Calculated properties

Task: estimate the DFT-r2SCAN result for cubic AsCuLi in F-43m.
Answer: conventional cell volume (Z = 4) 186.1 Å³